Simulation summary

Task: estimate the DD-r2SCANH with spin-orbit coupling result for Pb2Ti3O8 (C2/m).
Answer: calculated band gap 3.3 eV

Task: estimate the DFT-HSE06 result for a slab cut parallel to the (100) plane of Pd4AgSn (about 8 Å thick (on the ordered crystal's own axes), with Ni for the outermost Pd).
Answer: calculated band gap 0.0 eV